First-principles data

Calculations on CaCl8Mn3 in R-3m, #166 with r2SCAN+U+rVV10 yield a layer net moment of 15 μB per formula unit, a layer thickness between outermost nuclei of 2.83 Å, a layer strain when freed of -0.2 %, a layer spacing in the crystal of 5.80 Å and a shortest contact between layers of 3.64 Å.